Crystal  Symmetry  Method  Remark  Result
La2NiPdCu  P21/m  DFT (r2SCAN)  -  colour CIELAB (L*) 77; colour CIELAB (a*) -1; colour CIELAB (b*) 1; colour CIELAB (C*) 2
Mg6ZrO8  Fm-3m, #225  hybrid DFT (HSE06)  -  electronic permittivity 3.13; refractive index 1.77; birefringence 0.000; reflectance below the gap 0.077; electronic polarisability 15.6 Å³ per formula unit
tetragonal CuAlTe2 (103)/tetragonal CuGaTe2 (103) stack, coincidence cell 2  -  r2SCAN+rVV10 with HSE06 band edges  not checked against measurements  valence offset (film less substrate) -0.28 eV; conduction offset (film less substrate) 0.63 eV
Ca2CmSbO6  Pc  DFT (r2SCAN)  -  energy above hull 0.0 meV/atom; cohesive energy 5.61 eV/atom; density 6.77 g/cm³; net moment 7 μB per formula unit; formation energy with spin-orbit coupling -2.848 eV/atom
ZrCoRu2B  P4/mmm  DFT (r2SCAN)  -  mean interband ε2 from 800 to 2500 nm 21
MnFe3O5  Cmcm, #63  r2SCAN+U  -  energy above hull 52 meV/atom; density 5.45 g/cm³
Tl2Mn2Cl7  C2/m, #12  r2SCAN+U+rVV10  -  Neel temperature 137 K; mean field temperature 586 K; Curie Weiss temperature 390 K; magnon bandwidth 123 meV; fastest magnon speed 9.1 km/s; slowest magnon speed 4.0 km/s
B2 ScAu(110) slab  -  r2SCAN+rVV10  -  surface energy 1.43 J/m2
Na2HfS3  C2/m, #12  DFT (r2SCAN)  -  cohesive energy with spin-orbit coupling 4.55 eV/atom
SrAg2GeSeS3  P1, #1  r2SCAN shifted to the HSE06 gap  -  refractive index at long wavelengths 2.48; electronic permittivity 6.18; refractive index at 589 nm 2.67; birefringence at long wavelengths 0.184; birefringence at 589 nm 0.255; onset of direct absorption at 1 per μm 2.62 eV
Y2Ru2Ge2C  C2/m, #12  DFT (r2SCAN)  -  mean Bader charge (Y) 1.73 e; mean Bader charge (Ru) -0.49 e; mean Bader charge (Ge) -0.64 e; mean Bader charge (C) -1.22 e
MgAg  Pnma, #62  DFT (r2SCAN)  -  permittivity at 633 nm (ε1) -15; permittivity at 633 nm (ε2) 7.4